DFT results

With r2SCAN+U+rVV10 shifted to the HSE06 gap, we obtain for MnIn$_{2}$Br$_{4}$ in Fddd, #70 a RI (long-wavelength limit) of 2.03, an optical permittivity ε$_{opt}$ of 4.13, an index of refraction n for 589 nm light of 2.14, a Δn (long-wavelength limit) of 0.088, a birefringence at 589 nm of 0.107 and an Abbe number of 13.
With HSE, we obtain for N vacancy in ZnCN2 in I-42d a zero-phonon transition energy for hole capture by the q = 0 defect of 3.31 eV, a lattice relaxation energy for hole capture by the 0 charge state of 1.13 eV, a mean phonon energy E$_{ph}$ for capture of a hole by the 0 charge state of 125 meV, a classical barrier for nonradiative hole capture in charge state 0 of 1.05 eV, a free-to-bound emission peak (radiative hole capture, initial q = 0) of 2.18 eV and a luminescence band width at 300 K for capture of a hole by the defect with charge 0 of 0.89 eV.
With r²SCAN, we obtain for TiV$_{6}$Mo$_{3}$ in P2$_{1}$/m, #11 an electric field gradient V$_{zz}$ at Ti of -0.37 ×10²¹ V/m², an asymmetry parameter η of the Ti EFG tensor of 0.84, a Ti quadrupolar coupling magnitude of 2.23 MHz and a max. NQR freq. (Ti) of 0.442 MHz.
With r²SCAN, we obtain for MgPd3Ag2 in Cmmm an unscreened Drude plasma frequency ħω_p of 5.67 eV, a minimum unscreened plasma energy over polarizations of 5.45 eV, a localized surface plasmon resonance quality factor −ε$_{1}$/ε$_{2}$ at 633 nm of 0.48, a fraction of incident sunlight absorbed by an opaque specimen of 36 %, a luminous transmittance of a 10 nm thick film of 29 % and a hyperbolic bandwidth of 0.00 eV.